Computed values

B2 VRu [No. 221] was studied in LDA+SOC, where its average DOS within approximately ±0.4 eV of the Fermi level equals 1.637 states/eV per atom.